DFT results

Crystal  Space group  measured  Method  Remark  Result
Mg2CrO5  C2/m  -  DFT (r2SCAN)  -  mass density 2.81 g/cm³; E_compound − E_competing phases 56 meV per atom; cohesive energy 5.03 eV/atom
ScFe2Si2  I4/mmm  -  DFT (r2SCAN)  -  mass density 4.92 g/cm³; cohesive energy 5.08 eV/atom; D(EF) 0.349 per eV per atom
NdCo3P2  Pmmn  -  DFT (r2SCAN)  -  mass density 7.76 g/cm³
Cu2Hg2SnO5  C2/c, No. 15  -  r2SCAN+rVV10  -  mass density 7.03 g/cm³; E_compound − E_competing phases 199 meV per atom; cohesive energy 3.54 eV/atom
amorphous aluminum silicon oxynitride (Al0.5Si0.5O1.524N0.151)  -  -  r2SCAN+rVV10  a learned potential made the glass  ρ 2.770 g/cm³; elastic modulus 116.197 GPa; average coordination number of the cations 4.232; mean bond distance 1.734 angstrom; ΔE_form -2.850 eV/atom
amorphous Se0.66As0.15Ge0.14Te0.05  -  -  r2SCAN+rVV10  a learned potential made the glass  ρ 4.333 g/cm³; elastic modulus 13.836 GPa; average number of nearest neighbors per atom 2.437; mean bond distance 2.414 angstrom; ΔE_form -0.084 eV/atom
Ag2CdSiSe3S  Pc, No. 7  -  DFT (r2SCAN)  -  mass density 5.22 g/cm³; E_compound − E_competing phases 11 meV per atom; cohesive energy 3.24 eV/atom
NaLiPdSe2  Cmc2_1, No. 36  -  r2SCAN+rVV10  -  mass density 4.91 g/cm³; E_compound − E_competing phases 31 meV per atom; cohesive energy 3.46 eV/atom
Cu3IrO5  P2_1, No. 4  -  DFT (r2SCAN)  -  mass density 8.35 g/cm³; E_compound − E_competing phases 51 meV per atom; cohesive energy 4.45 eV/atom; D(EF) 0.19 per eV per atom
diselenium pentoxide (Se2O5)  P2_1/c, No. 14  -  r2SCAN+rVV10  -  mass density 3.72 g/cm³
ScPS  Pnma, No. 62  -  DFT (r2SCAN)  -  mass density 3.55 g/cm³; cohesive energy 5.03 eV/atom; D(EF) 0.01 per eV per atom
Ca3Al2Si3O12  Ia-3d  density = 3.53 g/cm³ (garnet (grossularite), natural mineral, specific gravity)  r2SCAN+rVV10  -  mass density 3.63 g/cm³; E_compound − E_competing phases -43 meV per atom; cohesive energy 6.51 eV/atom
SrZn2SnGe  I4mm, No. 107  -  DFT (r2SCAN)  -  mass density 6.046 g/cm³; mean NN distance 2.793 angstrom; a-axis length 4.535 angstrom; cell length c 10.94 angstrom; ⟨d⟩ from the Sn site to its 5 NNs 2.709 angstrom
ScMgAl6  Fm-3m  -  DFT (r2SCAN)  -  mass density 2.80 g/cm³; cohesive energy 3.62 eV/atom; D(EF) 0.311 per eV per atom
TiAuZn2  P4/mmm  -  DFT (r2SCAN)  doubtful  mass density 10.02 g/cm³
CsFeO2  Cmce  -  r2SCAN+U  -  mass density 4.63 g/cm³; E_compound − E_competing phases 22 meV per atom
TmWB4  Pbam, No. 55  -  hybrid DFT (HSE06)  -  mass density 10.65 g/cm³; E_compound − E_competing phases -59 meV per atom
LaFCl2  C2/c, No. 15  -  DFT-PBEsol  -  mass density 4.059 g/cm³; mean NN distance 2.592 angstrom; a-axis length 9.120 angstrom; length of lattice vector b 6.155 angstrom; cell length c 7.048 angstrom; lattice angle β of the conventional cell 108.9 degrees
Y2BeO4  Pnma, No. 62  -  r2SCAN+rVV10  -  mass density 4.63 g/cm³; E_compound − E_competing phases 29 meV per atom; cohesive energy 7.04 eV/atom
ordered Sn0.25Si0.375Ge0.375  Cm, No. 8  -  DFT (r2SCAN)  -  mass density 4.600 g/cm³; mean NN distance 2.449 angstrom; a-axis length 13.55 angstrom; length of lattice vector b 4.090 angstrom; cell length c 7.132 angstrom; lattice angle β of the conventional cell 99.85 degrees
NiTeSe  Cm, No. 8  NiTeSe (kitkaite, hexagonal, P-3m1): density = 7.19 g/cm³  r2SCAN+rVV10  elastically unstable  mass density 6.98 g/cm³
Sc4CAs2  I4/mmm, No. 139  -  DFT (r2SCAN)  -  mass density 4.343 g/cm³; mean NN distance 2.361 angstrom; a-axis length 4.326 angstrom; cell length c 13.96 angstrom; ⟨d⟩ from the As site to its 9 NNs 2.969 angstrom
Al3GaB8  Fmmm  -  DFT (r2SCAN)  -  mass density 3.787 g/cm³; mean NN distance 1.951 angstrom; average nearest-neighbor distance around Al (CN = 12) 2.396 angstrom; average nearest-neighbor distance around Ga (CN = 12) 2.408 angstrom
ZnAl2VO6  C2/c, No. 15  -  r2SCAN+U  -  mass density 4.07 g/cm³
Sc3O4  I4/mmm, No. 139  -  DFT (r2SCAN)  -  mass density 4.05 g/cm³; cohesive energy 6.87 eV/atom; D(EF) 0.214 per eV per atom
rutile germanium dioxide  -  density = 6.239 g/cm³ (α, tetragonal, 293 K)  r2SCAN+U  -  mass density 6.22 g/cm³; E_compound − E_competing phases -472 meV per atom
Ni2HfO4  P41  -  r2SCAN+U  -  mass density 7.43 g/cm³; E_compound − E_competing phases 145 meV per atom
TaMo5HTe8  P-1, No. 2  -  DFT (r2SCAN)  -  mass density 7.49 g/cm³; E_compound − E_competing phases 32 meV per atom; cohesive energy 4.08 eV/atom; D(EF) 0.50 per eV per atom
InGa4AlSb6  P3m1, No. 156  -  DFT (r2SCAN)  -  mass density 5.316 g/cm³; mean NN distance 2.676 angstrom; a-axis length 4.375 angstrom; cell length c 21.69 angstrom; ⟨d⟩ from the Sb site to its 4 NNs 2.691 angstrom
Mg2BeB2C3  Amm2, No. 38  -  r2SCAN+rVV10  -  mass density 2.54 g/cm³; E_compound − E_competing phases 179 meV per atom; cohesive energy 5.42 eV/atom; D(EF) 0.11 per eV per atom
amorphous Hf0.55Y0.45Ox  -  -  r2SCAN+rVV10  a learned potential made the glass  ρ 7.702 g/cm³; elastic modulus 132.148 GPa; average coordination number of the cations 6.477; mean bond distance 2.201 angstrom; ΔE_form -3.808 eV/atom
magnesium metagermanate (MgGeO3)  R-3c, No. 167  MgGeO3 (ilmenite, R-3): density = 4.97 g/cm³  DFT (r2SCAN)  -  mass density 4.42 g/cm³; E_compound − E_competing phases 211 meV per atom; cohesive energy 4.96 eV/atom